First-principles data

Calculations on tungsten aluminium boride MAB phase with r2SCAN+rVV10 yield a volume of the conventional unit cell (12 atoms) of 137.8 Å³ and a volume per atom of 11.48 Å³. With HSE03, we obtain for Cu2 Pt4 S3 Se3 (P3m1, no. 156) a volume of the conventional unit cell of 221.9 Å³ and a number of formula units Z of 1. With AM05, we obtain for Ag1 Al3 Ni2 (P4/mmm, no. 123) a volume of the conventional unit cell of 78.52 Å³ and a number of formula units Z of 1. Calculations on Hf1 Pt3 S8 (C2/m, no. 12) with r2SCAN+D3(BJ) yield a volume of the conventional unit cell of 483.7 Å³ and a number of formula units Z of 2. Calculations on Co3PdN (Pm-3m) with r2SCAN yield a volume of the conventional unit cell of 54.45 Å³ and a number of formula units Z of 1. With PBEsol, we obtain for Co2 Ta1 (Fd-3m, no. 227) a volume of the conventional unit cell (Z = 8) of 292.5 Å³. With PBEsol, we obtain for barium dichloride (Pnma, no. 62) a volume of the conventional unit cell (12 atoms) of 338.6 Å³. With r2SCAN, we obtain for Pb6CdTe7 (I4/mmm) a volume of the conventional unit cell of 952.4 Å³ and a number of formula units Z of 2.